When WNi8Pt3 in Pm is calculated with r2SCAN, the mean W Bader volume is 13.1 Å3, the mean Ni Bader volume is 10.8 Å3 and the mean Pt Bader volume is 16.3 Å3.

We ran r2SCAN on Cs3Ag2InF9 in P-3m1 and found that its mean Cs Bader volume is 32.0 Å3, its mean Ag Bader volume is 16.5 Å3, its mean In Bader volume is 11.0 Å3 and its mean F Bader volume is 14.6 Å3.